With r²SCAN, we obtain for Li₄MoPdSi₂ (space group R3m) a cell volume (hexagonal axes) of 330.7 Å³ and a number of formula units Z of 3.
With r2SCAN+D3(BJ), we obtain for PdCuZnAl (space group P4mm) a volume of the unit cell of 52.52 Å³, a number of atoms in the cell of 4 and a volume per atom of 13.13 Å³.
Calculations on Mn₂Fe₅Al (space group R3̄m) with r²SCAN yield a unit cell volume (hexagonal axes) of 301.7 Å³ and a number of formula units Z of 3.
Calculations on TaNb₉ (space group P4/mmm) with GFN1-xTB (tight binding) yield a cell volume V of 188.1 Å³, a number of formula units Z of 1 and a volume per atom of 18.81 Å³.
With r²SCAN, we obtain for IrCo3Ni (space group R3m) a unit cell volume (hexagonal axes) of 176.3 Å³ and a number of atoms in the cell of 15.
With r2SCAN+D3(BJ), we obtain for TaN (space group P6̄2m) a unit-cell volume of 67.53 Å³, a number of formula units Z of 3 and a volume per atom of 11.26 Å³.
Calculations on CuTiTaO₅ (space group C2/m) with r²SCAN yield a volume of the conventional unit cell of 459.2 Å³ and a number of formula units Z of 4.
Calculations on RuAg (space group Pm3̄m) with optB88-vdW yield a volume of the unit cell of 31.61 Å³, a number of formula units Z of 1 and a volume per atom of 15.80 Å³.
With r²SCAN, we obtain for diamond-cubic Ge (space group Fd3̄m) a unit cell volume of 182.9 Å³ and a number of atoms in the cell of 8.
With r²SCAN, we obtain for ScGaGe (space group Cmcm) a unit-cell volume of 442.8 Å³, a number of atoms in the cell of 24 and a volume per atom of 18.45 Å³.
With r²SCAN, we obtain for Th6TcPb2 (space group P-62m) a volume of the unit cell of 268.3 Å³ and a number of atoms in the cell of 9.
With r²SCAN, we obtain for InBiSe2 (space group R-3m) a unit cell volume (hexagonal axes) of 344.7 Å³ and a number of atoms in the cell of 12.